First-principles data

At the linear response in r2SCAN level, Hf2ZrTiN4 in R-3m shows a dimensionless e-ph coupling constant of 0.82.

According to linear response in r2SCAN, Mo4TcSi3 in I4/mcm (spin-orbit: if heavy) has a dimensionless e-ph coupling constant of 0.71.